First-principles data

r2SCANh run on γ-Si3N4 (space group Fd-3m) finished: conventional cell volume = 458.6 Å³, number of atoms in the cell = 56
r2SCAN+U run on La2 Mn7 O10 (space group I-4m2, #119) finished: conventional cell volume = 527.8 Å³, number of formula units Z = 2
EAM (force field) run on CoAg (space group P63/mmc) finished: conventional cell volume = 57.11 Å³, number of atoms in the cell = 4
MACE-MPA-0 (machine-learned potential) run on Au1 F6 Ru1 (space group R-3, #148) finished: conventional cell volume (hexagonal axes) = 375.4 Å³, number of formula units Z = 3, volume per atom = 15.64 Å³
N12 run on Mo1 Rh6 Sn1 (space group P4/mmm, #123) finished: conventional cell volume (Z = 1) = 115.7 Å³
r2SCAN meta-GGA run on K3 O4 Sb1 (space group I-42m, #121) finished: conventional cell volume = 323.4 Å³, number of formula units Z = 2, volume per atom = 20.21 Å³
MACE-MPA-0 (machine-learned potential) run on stannite-type Cu2CdGeTe4 finished: conventional cell volume (Z = 2) = 477.8 Å³
DFT (PBEsol) run on NaTl-type LiIn finished: conventional cell volume = 316.5 Å³, number of formula units Z = 8, volume per atom = 19.78 Å³
r2SCAN+rVV10 run on Ba3SrCa2S6 (space group C2/m) finished: conventional cell volume (24 atoms) = 678.5 Å³
rMS-RPBEl run on C1 N2 Si1 Ta4 (space group Pmm2, #25) finished: conventional cell volume = 99.59 Å³, number of atoms in the cell = 8
BEEF-vdW run on Br3 In1 Pb1 (space group R-3, #148) finished: conventional cell volume (hexagonal axes) = 1259 Å³, number of formula units Z = 6, volume per atom = 41.96 Å³
DFT (PBE) run on Ba1 Rb1 Te3 U1 (space group C2/m, #12) finished: conventional cell volume (24 atoms) = 987.6 Å³
r2SCAN+rVV10 run on Be2 Hf1 (space group P6/mmm, #191) finished: conventional cell volume (Z = 1) = 38.97 Å³, volume per atom = 12.99 Å³
r2SCAN meta-GGA run on Cu2 Pt1 (space group Cmcm, #63) finished: conventional cell volume = 154.3 Å³, number of formula units Z = 4
r2SCAN meta-GGA run on In2 Zn1 Zr1 (space group P4/mmm, #123) finished: conventional cell volume = 80.00 Å³, number of atoms in the cell = 4
rVV10 run on S1 Se3 Te4 Zr4 (space group Cm, #8) finished: conventional cell volume = 689.7 Å³, number of atoms in the cell = 24